Compound; Space group; Method; μ_Ti [Bohr magnetons]; μ_Nb [Bohr magnetons]
TiNbF6; I4/mmm; r²SCAN+U; 0.81; 0.94